r2SCAN predicts that Na₂UF₈ [I4/mmm, No. 139] has a nearest neighbours (U–F) of 2.12 Å and a nearest neighbours (Na–F) of 2.39 Å.
r2SCAN+rVV10 gives Bi₂Sn₄Se₇ [C2/m, No. 12] a nearest neighbours (Sn–Se) of 2.81 Å and a nearest neighbours (Bi–Se) of 2.91 Å.
r2SCAN+U predicts that Ba₂TiTaO₆ [Immm, No. 71] has a nearest neighbours (Ta–O) of 2.00 Å, a nearest neighbours (Ti–O) of 2.06 Å and a nearest neighbours (Ba–O) of 2.85 Å.
r2SCAN+U gives Mg₆MnFeO₈ [P4/mmm, No. 123] a nearest neighbours (Fe–O) of 2.07 Å, a nearest neighbours (Mg–O) of 2.10 Å and a nearest neighbours (Mn–O) of 2.14 Å.
r2SCAN predicts that ordered Y₂Sn₀.₅Ge₀.₅N [P-6m2, No. 187] has a nearest neighbours (Y–N) of 2.42 Å, a nearest neighbours (Y–Ge) of 3.01 Å and a nearest neighbours (Y–Sn) of 3.23 Å.
r2SCAN predicts that K₂Hg(SeO₃)₂ [R-3m, No. 166] has a nearest neighbours (Se–O) of 1.70 Å, a nearest neighbours (Hg–O) of 2.39 Å and a nearest neighbours (K–O) of 2.80 Å.
r2SCAN gives YPd₄GaAl₂ [R-3m, No. 166] a nearest neighbours (Pd–Ga) of 2.48 Å, a nearest neighbours (Pd–Al) of 2.53 Å and a nearest neighbours (Y–Pd) of 3.03 Å.
r2SCAN+rVV10 predicts that Tm₂(C₂O₄)₃·6H₂O [P-1, No. 2] has a nearest neighbours (H–O) of 0.97 Å, a nearest neighbours (C–O) of 1.25 Å and a nearest neighbours (Tm–O) of 2.26 Å.
r2SCAN+rVV10 predicts that Cs₄NpCl₇ [C2/m, No. 12] has a nearest neighbours (Np–Cl) of 2.69 Å and a nearest neighbours (Cs–Cl) of 3.33 Å.
r2SCAN predicts that Mn7Fe [Fm-3m] has a nearest neighbours (Mn–Fe) of 2.67 Å and a nearest neighbours (Mn–Mn) of 2.67 Å.
r2SCAN gives CsK₂PuF₆ [R3, No. 146] a nearest neighbours (Pu–F) of 2.29 Å, a nearest neighbours (K–F) of 2.57 Å and a nearest neighbours (Cs–F) of 2.89 Å.
r2SCAN gives La₃Al₅O₁₂ [Ia-3d, No. 230] a nearest neighbours (Al–O) of 1.79 Å and a nearest neighbours (La–O) of 2.42 Å.
r2SCAN+rVV10 gives CsKPdBr4 [Pmmm] a nearest neighbours (Pd–Br) of 2.46 Å, a nearest neighbours (K–Br) of 3.39 Å and a nearest neighbours (Cs–Br) of 3.61 Å.
r2SCAN predicts that Sr2MnCrN4 [Pmmn] has a nearest neighbours (Cr–N) of 1.73 Å, a nearest neighbours (Mn–N) of 1.99 Å and a nearest neighbours (Sr–N) of 2.54 Å.
r2SCAN gives UCo₄Sn [F-43m, No. 216] a nearest neighbours (Co–Co) of 2.48 Å, a nearest neighbours (Co–Sn) of 2.92 Å and a nearest neighbours (U–Co) of 2.92 Å.
r2SCAN predicts that potassium gallium hydride [Pnma, No. 62] has a nearest neighbours (Ga–H) of 1.58 Å and a nearest neighbours (K–H) of 2.75 Å.
r2SCAN+rVV10 predicts that GaSn₄Sb₅ [R3m, No. 160] has a nearest neighbours (Ga–Sb) of 2.62 Å and a nearest neighbours (Sn–Sb) of 2.81 Å.
r2SCAN predicts that ordered Au₂In₀.₅Al₀.₅ [P2₁/m, No. 11] has a nearest neighbours (Au–Al) of 2.53 Å and a nearest neighbours (Au–In) of 2.79 Å.
r2SCAN predicts that Y₄MgAg₃ [Pmmm, No. 47] has a nearest neighbours (Y–Ag) of 3.09 Å and a nearest neighbours (Y–Mg) of 3.18 Å.
r2SCAN gives SrYAgF6 [P-31c] a nearest neighbours (Y–F) of 2.18 Å, a nearest neighbours (Sr–F) of 2.43 Å and a nearest neighbours (Ag–F) of 2.46 Å.
r2SCAN predicts that MgHf₂Ti [P4/mmm, No. 123] has a nearest neighbours (Hf–Ti) of 2.98 Å and a nearest neighbours (Mg–Mg) of 3.01 Å.
r2SCAN+U+rVV10 gives CsNaFe2Br8 [P-1] a nearest neighbours (Fe–Br) of 2.34 Å, a nearest neighbours (Na–Br) of 2.88 Å and a nearest neighbours (Cs–Br) of 3.60 Å.
r2SCAN gives Ca₇ZrN₆ [Ibam, No. 72] a nearest neighbours (Zr–N) of 2.07 Å and a nearest neighbours (Ca–N) of 2.35 Å.
r2SCAN+rVV10 gives Sc₃Bi₂Te [C2/m, No. 12] a nearest neighbours (Sc–Bi) of 2.96 Å and a nearest neighbours (Sc–Te) of 2.98 Å.
r2SCAN predicts that Y₂Ni₂Ir [C2/c, No. 15] has a nearest neighbours (Ni–Ni) of 2.50 Å, a nearest neighbours (Ni–Ir) of 2.52 Å and a nearest neighbours (Y–Ni) of 2.78 Å.
r2SCAN gives Sc2Ni2Bi [P4/mbm] a nearest neighbours (Ni–Ni) of 2.49 Å, a nearest neighbours (Sc–Ni) of 2.68 Å and a nearest neighbours (Ni–Bi) of 2.87 Å.
r2SCAN gives Ce2ZrS5 [Pnma] a nearest neighbours (Zr–S) of 2.56 Å and a nearest neighbours (Ce–S) of 2.89 Å.
r2SCAN predicts that NbMnGe [I4/mmm, No. 139] has a nearest neighbours (Mn–Ge) of 2.52 Å and a nearest neighbours (Nb–Ge) of 2.65 Å.
r2SCAN+rVV10 predicts that C₈H₉BrO₂ [Pnma, No. 62] has a nearest neighbours (C–H) of 1.08 Å, a nearest neighbours (C–O) of 1.35 Å, a nearest neighbours (C–C) of 1.38 Å and a nearest neighbours (C–Br) of 1.91 Å.
r2SCAN predicts that Mg8AuAl2 [Immm] has a nearest neighbours (Mg–Au) of 2.68 Å, a nearest neighbours (Mg–Al) of 2.91 Å and a nearest neighbours (Mg–Mg) of 2.99 Å.
r2SCAN predicts that ordered Rb₂ZnSn₀.₅Ge₀.₅ [Amm2, No. 38] has a nearest neighbours (Zn–Ge) of 2.39 Å, a nearest neighbours (Zn–Sn) of 2.59 Å, a nearest neighbours (Rb–Rb) of 3.64 Å and a nearest neighbours (Rb–Ge) of 3.76 Å.
r2SCAN gives Mg₇Ga₂ [P-31m, No. 162] a nearest neighbours (Mg–Ga) of 2.97 Å and a nearest neighbours (Mg–Mg) of 3.01 Å.